Calculated properties

With r2SCAN + spin-orbit coupling, we obtain for orthorhombic CdK<sub>2</sub>Pb (space group #63) (remark: The undoped crystal's own electrons and holes change the coefficient by 10 μV/K or more up to 10¹⁸ per cm³ at 300 K, up to 10²⁰ at 600 K and up to 10²⁰ at 900 K, and the second set's often at heavier doping and lower temperature too. Those values, of which some even have their sign reversed, hang on the gap, and on giving electrons and holes the same relaxation time. r2SCAN usually makes a gap too narrow. HSE06 gives these bands a gap of 0.36 eV) a thermopower S (undoped, c direction, 300 K) of -237 uV/K, a thermopower S (undoped, c direction, 600 K) of -201 uV/K and a thermopower S (undoped, c direction, 900 K) of -187 uV/K.
With r2SCAN, we obtain for Sc migration by the vacancy mechanism in SnO2 (space group P42/mnm) (rutile, on Sn's site, paired with a vacancy of Sn, charge -5) (remark: r2SCAN's barrier changed by -0.33 eV from the smaller supercell to the larger, so it may not be converged in the cell's size; The guest and the vacancy have formal charges of one sign, so they may repel, and be kept together only by the definition) an E<sub>mig</sub> for 3D diffusion of 2.52 eV and a highest TS energy among impurity hops of 2.52 eV.
With r2SCAN, we obtain for tetragonal B<sub>2</sub>BaC<sub>2</sub> (space group #127) a maximum ρλ over the transport axes of 369 ×10⁻¹⁶ Ω m².
Calculations on tetragonal Cr<sub>5</sub>Ir (space group #123) (at 4 GPa) with PBEsol yield a unit-cell edge length a of 2.803 angstrom, a cell length c of 8.792 angstrom, a ρ of 10.87 g/cm^3, a mean distance to the closest neighbouring atom of 2.427 angstrom, a min. Cr–1NN distance of 2.386 angstrom and a largest Cr–ligand distance in the first coordination shell of 2.803 angstrom.